First-principles data

PBEsol+DMFT run on WTiS2Se2 (R3m) finished: Sommerfeld coefficient = 3.144 mJ/(mol K²)
GGA-PBEsol run on Nb-W compound NbW₃ (No. 71) finished: lowest Γ-point phonon frequency excluding acoustic modes (imaginary reported as negative) = 153.3 1/cm, average linear CTE at 300 K = 4.527 ppm/K, Grüneisen coefficient at a temperature of 300 K = 1.596, CP(T = 300 K) = 95.56 J/(mol K), S at 298.15 K = 125.84 J/(mol K)
PBEsol+DMFT run on Hf₄Zr₂VSb₂ (hafnium zirconium vanadium antimonide) (No. 38) finished: Sommerfeld coefficient = 17.199 mJ/(mol K²)
r²SCAN run on Cu₃Ba₂O₄F₂ (No. 139) finished: vibrational entropy at 50 K = 34 J/(mol K), vibrational entropy at 100 K = 106 J/(mol K), vibrational entropy at 200 K = 228 J/(mol K), vibrational entropy at 298 K = 316 J/(mol K), vibrational entropy at 600 K = 493 J/(mol K), vibrational entropy at 1000 K = 629 J/(mol K)
PBEsol+DMFT run on Ti2Cr6C4AsP3 (Cm) finished: Sommerfeld coefficient = 80.94 mJ/(mol K²)
r²SCAN run on Ni2CuAl (P4/mmm) finished: lowest Γ-point phonon frequency excluding acoustic modes (imaginary reported as negative) = 182.1 1/cm, average linear CTE at 300 K = 11.07 ppm/K, Grüneisen coefficient at a temperature of 300 K = 1.842, CP(T = 300 K) = 92.64 J/(mol K), S at 298.15 K = 105.32 J/(mol K)
r²SCAN run on ZrMnGe₂ (zirconium manganese germanide) (No. 55) finished: energy above the ground-state hull = 0.0 meV atom⁻¹, energy of cohesion = 4.71 eV atom⁻¹, total density of states (TDOS) at EF = 0.43 per eV per atom, bare Sommerfeld coefficient = 4.08 mJ/(mol K²), crystallographic density Dx = 7.35 g/cm^3
r2SCAN+U+rVV10, harmonic, at constant volume run on beta-V2O5 (P21/m) finished: phonon heat capacity at 298 K in the harmonic approximation (r2SCAN+U) = 123.9 J/(mol K) [experimental value: V2O5 (Pmmn): heat capacity 127.3 J/(mol K) (298 K)]